Simulation summary

According to r²SCAN on a learned potential's paths, beryllium interstitial migration in Be₂Ge₂AsP₃ (space group C2, monoclinic) (ion charge: 2, path: the easiest that leads in all three directions) has a migration barrier in all three directions of 0.62 eV.